{"formula": "half-Heusler MgNiBi", "sg": "No. 216", "xc": "r2SCAN", "PDOS(EF) of nickel 3d orbitals per eV per atom of Ni": 0.59, "PDOS(EF) of bismuth 6s orbitals per eV per atom of Bi": 0.032, "PDOS(EF) of bismuth 6p orbitals per eV per atom of Bi": 0.59}
{"formula": "CaLaMg2In2", "sg": "No. 164", "xc": "r2SCAN", "PDOS(EF) of calcium 3d orbitals per eV per atom of Ca": 0.44, "PDOS(EF) of lanthanum 5d orbitals per eV per atom of La": 0.71, "PDOS(EF) of lanthanum 4f orbitals per eV per atom of La": 0.090, "PDOS(EF) of indium 5s orbitals per eV per atom of In": 0.015, "PDOS(EF) of indium 5p orbitals per eV per atom of In": 0.62}